Calculated properties

With r2SCAN+rVV10, we obtain for BaBi3 (space group Cmcm) a width of hyperbolic range of 0.00 eV and a mean interband ε2 from 800 to 2500 nm of 30.
Calculations on ScMg5Au6 (space group No. 71) with r2SCAN meta-GGA yield a width of hyperbolic range of 0.00 eV and a mean interband ε2 from 800 to 2500 nm of 53.
Calculations on Au2InSb (space group No. 6) with r2SCAN meta-GGA yield a width of hyperbolic range of 0.00 eV and a mean interband ε2 from 800 to 2500 nm of 59.
Calculations on Mg2In5 (space group No. 15) with r2SCAN meta-GGA yield a width of hyperbolic range of 0.00 eV and a mean interband ε2 from 800 to 2500 nm of 94.
With r2SCAN meta-GGA, we obtain for Ca8CuGa2 (space group No. 12) a width of hyperbolic range of 0.00 eV and a mean interband ε2 from 800 to 2500 nm of 33.
Calculations on BiSb3 (space group R-3m) with r2SCAN+rVV10 yield a width of hyperbolic range of 0.00 eV and a mean interband ε2 from 800 to 2500 nm of 62.
Calculations on Ca2Cu4GaGe3 (space group No. 115) with r2SCAN meta-GGA yield a width of hyperbolic range of 0.00 eV and a mean interband ε2 from 800 to 2500 nm of 26.
With r2SCAN meta-GGA, we obtain for SrPtAu (space group No. 74) a width of hyperbolic range of 0.00 eV and a mean interband ε2 from 800 to 2500 nm of 41.
Calculations on CaRuIn4 (space group No. 63) with r2SCAN meta-GGA yield a width of hyperbolic range of 0.00 eV and a mean interband ε2 from 800 to 2500 nm of 45.
Calculations on SrPt2Al (space group No. 166) with r2SCAN meta-GGA yield a width of hyperbolic range of 0.00 eV and a mean interband ε2 from 800 to 2500 nm of 38.
Calculations on Zr5Pd (space group No. 123) with r2SCAN meta-GGA yield a width of hyperbolic range of 0.00 eV and a mean interband ε2 from 800 to 2500 nm of 49.
Calculations on FeCo7 (space group Cmmm) with r2SCAN meta-GGA yield a width of hyperbolic range of 0.00 eV and a mean interband ε2 from 800 to 2500 nm of 31.
Calculations on Sc3Pt2Zn3 (space group P-62m) with r2SCAN meta-GGA yield a width of hyperbolic range of 0.00 eV and a mean interband ε2 from 800 to 2500 nm of 52.
With r2SCAN meta-GGA, we obtain for La3PdAg2In3 (space group No. 189) a width of hyperbolic range of 0.00 eV and a mean interband ε2 from 800 to 2500 nm of 33.
Calculations on BaPt2GaSi (space group No. 129) with r2SCAN meta-GGA yield a width of hyperbolic range of 0.00 eV and a mean interband ε2 from 800 to 2500 nm of 39.
With r2SCAN meta-GGA, we obtain for Sc4Pt3Zn (space group R-3m) a width of hyperbolic range of 0.00 eV and a mean interband ε2 from 800 to 2500 nm of 28.
Calculations on Y5ZnSe4 (space group No. 87) with r2SCAN meta-GGA yield a width of hyperbolic range of 0.00 eV and a mean interband ε2 from 800 to 2500 nm of 24.
With r2SCAN meta-GGA, we obtain for La2AgIn2 (space group No. 12) a width of hyperbolic range of 0.00 eV and a mean interband ε2 from 800 to 2500 nm of 32.
Calculations on RhAuGa4 (space group Imma) with r2SCAN meta-GGA yield a width of hyperbolic range of 0.00 eV and a mean interband ε2 from 800 to 2500 nm of 42.
Calculations on Ca2Pt3ZnSi4 (space group No. 115) with r2SCAN meta-GGA yield a width of hyperbolic range of 0.00 eV and a mean interband ε2 from 800 to 2500 nm of 30.
Calculations on Sc6PtAg5 (space group No. 71) with r2SCAN meta-GGA yield a width of hyperbolic range of 0.00 eV and a mean interband ε2 from 800 to 2500 nm of 20.
Calculations on Y5Mg (space group No. 123) with r2SCAN meta-GGA yield a width of hyperbolic range of 0.00 eV and a mean interband ε2 from 800 to 2500 nm of 27.
Calculations on HfCuZn2 (space group No. 63) with r2SCAN meta-GGA yield a width of hyperbolic range of 0.00 eV and a mean interband ε2 from 800 to 2500 nm of 34.
With r2SCAN meta-GGA, we obtain for Y2Pt4InAl (space group No. 164) a width of hyperbolic range of 0.00 eV and a mean interband ε2 from 800 to 2500 nm of 39.
With r2SCAN meta-GGA, we obtain for La2AgZn5 (space group No. 63) a width of hyperbolic range of 0.00 eV and a mean interband ε2 from 800 to 2500 nm of 51.
With r2SCAN meta-GGA, we obtain for BaCu5In2 (space group No. 71) a width of hyperbolic range of 0.00 eV and a mean interband ε2 from 800 to 2500 nm of 45.
Calculations on Sc6Rh5Ge (space group No. 71) with r2SCAN meta-GGA yield a width of hyperbolic range of 0.00 eV and a mean interband ε2 from 800 to 2500 nm of 46.
With r2SCAN meta-GGA, we obtain for Y2MgAg6 (space group C2/m) a width of hyperbolic range of 0.00 eV and a mean interband ε2 from 800 to 2500 nm of 31.
With r2SCAN meta-GGA, we obtain for CaScIn (space group No. 194) a width of hyperbolic range of 0.00 eV and a mean interband ε2 from 800 to 2500 nm of 34.
Calculations on La4Zn3Ge (space group No. 123) with r2SCAN meta-GGA yield a width of hyperbolic range of 0.00 eV and a mean interband ε2 from 800 to 2500 nm of 41.
With r2SCAN meta-GGA, we obtain for Sr2Mg12Al7 (space group No. 147) a width of hyperbolic range of 0.00 eV and a mean interband ε2 from 800 to 2500 nm of 46.
Calculations on Hf3PtC (space group No. 63) with r2SCAN meta-GGA yield a width of hyperbolic range of 0.00 eV and a mean interband ε2 from 800 to 2500 nm of 37.